{"formula": "MgRuO4", "sg": "P2/c, #13", "xc": "HSE03", "volume of the conventional unit cell (12 atoms) [Å³]": 127.4, "volume per atom [Å³]": 10.62}
{"formula": "langasite-type Ba3Ga3TaSi2O14", "xc": "DFT-HSE06", "conventional cell volume [Å³]": 328.9, "number of formula units Z": 1}
{"formula": "Cd6Hg2SeSTe6", "sg": "R3m, #160", "xc": "DFT (LDA)", "cell volume V (hexagonal axes) [Å³]": 1501, "number of formula units Z": 3}
{"formula": "CuGaF6", "sg": "Fm-3m, #225", "xc": "DFT-r2SCAN", "unit cell volume [Å³]": 422.4, "number of atoms in the cell": 32}
{"formula": "HfTa2C3", "sg": "I4/mmm", "xc": "DFT-PBEsol", "volume of the unit cell [Å³]": 135.9, "number of atoms in the cell": 12}
{"formula": "CeU4N5", "sg": "R-3m, #166", "xc": "DFT-r2SCAN", "unit cell volume (hexagonal axes, 30 atoms) [Å³]": 450.0}
{"formula": "VAsO4", "sg": "Pbcn, #60", "xc": "r²SCAN+rVV10", "volume of the unit cell (Z = 4) [Å³]": 298.1}
{"formula": "cubic Li3Sb", "xc": "DFT-PBEsol", "volume of the conventional unit cell [Å³]": 273.5, "number of formula units Z": 4}
{"formula": "Sc3TiRh4AsTe3", "sg": "P-42m, #111", "xc": "r²SCAN+rVV10", "volume of the unit cell (Z = 1) [Å³]": 233.6}
{"formula": "Cd2SSe", "sg": "P-4m2, #115", "xc": "DFT-PBE", "conventional cell volume (4 atoms) [Å³]": 112.3, "volume per atom [Å³]": 28.07}
{"formula": "NaGaCr2O8", "sg": "C2/m, #12", "xc": "DFT-PBEsol", "volume of the conventional unit cell [Å³]": 319.3, "number of formula units Z": 2, "volume per atom [Å³]": 13.30}
{"formula": "Ti3HfC2N2", "sg": "Cmmm, #65", "xc": "AM05", "volume of the conventional unit cell (16 atoms) [Å³]": 162.8, "volume per atom [Å³]": 10.18}
{"formula": "Ag2PS3", "sg": "Imm2, #44", "xc": "optB88-vdW", "volume of the unit cell (12 atoms) [Å³]": 261.3, "volume per atom [Å³]": 21.78}
{"formula": "PbMgS2", "sg": "I-42d, #122", "xc": "SCAN+rVV10", "volume of the unit cell [Å³]": 443.1, "number of atoms in the cell": 16}
{"formula": "Mg2SiO4", "sg": "P-3m1, #164", "xc": "DFT-PBEsol", "cell volume (14 atoms) [Å³]": 146.4, "volume per atom [Å³]": 10.46}
{"formula": "In4Ga4Al4P11N", "sg": "Fmm2, #42", "xc": "PET-OMat-S (machine-learned potential)", "unit-cell volume [Å³]": 2063, "number of atoms in the cell": 96, "volume per atom [Å³]": 21.49}
{"formula": "Ti4Ni4GeSi3", "sg": "Pm, #6", "xc": "PET-OMat-S (machine-learned potential)", "unit cell volume (12 atoms) [Å³]": 160.6}
{"formula": "TiSe", "sg": "Pnma, #62", "xc": "DFT-PBE", "cell volume V (Z = 4) [Å³]": 140.8}
{"formula": "MgFeNi2Sb2", "sg": "I-42d, #122", "xc": "DFT-r2SCAN", "cell volume (24 atoms) [Å³]": 416.2, "volume per atom [Å³]": 17.34}
{"formula": "Ge2SSe", "sg": "Pmmn, #59", "xc": "DFT-PBEsol", "cell volume [Å³]": 161.0, "number of formula units Z": 2}
{"formula": "BaV3O8", "sg": "P2_1/m, #11", "xc": "PBE+U", "volume of the unit cell [Å³]": 341.5, "number of formula units Z": 2}
{"formula": "Cu4In2SnSb", "sg": "Pm, #6", "xc": "GAM", "volume of the unit cell (Z = 1) [Å³]": 150.8}
{"formula": "Cd2Si2P3Sb", "sg": "C2, #5", "xc": "DFT-r2SCAN", "cell volume (16 atoms) [Å³]": 372.0, "volume per atom [Å³]": 23.25}
{"formula": "CaO", "sg": "P6_3/mmc, #194", "xc": "DFT (LDA)", "unit cell volume [Å³]": 51.94, "number of atoms in the cell": 4}
{"formula": "AgClF", "sg": "C2/c", "xc": "DFT-r2SCAN", "conventional cell volume [Å³]": 241.0, "number of atoms in the cell": 12}
{"formula": "MoCl4", "sg": "C2/m, #12", "xc": "r²SCAN+rVV10", "conventional cell volume (Z = 4) [Å³]": 457.7}
{"formula": "OsGe2", "sg": "C2/m, #12", "xc": "AM05", "unit cell volume [Å³]": 184.8, "number of atoms in the cell": 12, "volume per atom [Å³]": 15.40}
{"formula": "Hf3P2S3", "sg": "P-62m", "xc": "PET-OMat-S (machine-learned potential)", "cell volume V [Å³]": 156.6, "number of formula units Z": 1}
{"formula": "In3GaBAs5", "sg": "R3m", "xc": "DFT-PBEsol", "unit cell volume (hexagonal axes) [Å³]": 725.1, "number of atoms in the cell": 30}
{"formula": "LaAcNi2Sb2", "sg": "P-3m1", "xc": "DFT-r2SCAN", "volume of the conventional unit cell (6 atoms) [Å³]": 148.4}
{"formula": "Ni3In2Bi", "sg": "P-6m2, #187", "xc": "BEEF-vdW", "cell volume (6 atoms) [Å³]": 113.2}
{"formula": "ScCu4As2", "sg": "P42/mnm", "xc": "DFT-PBEsol", "volume of the conventional unit cell (Z = 2) [Å³]": 199.3}